Simulation summary

crystal & space group & method & hole Frohlich coupling & hole polaron binding [meV] & mean longitudinal polar phonon [meV] \\
\hline
AlO₄Ta & Pbcn, #60 & r2SCAN & 3.49 & 316 & 86 \\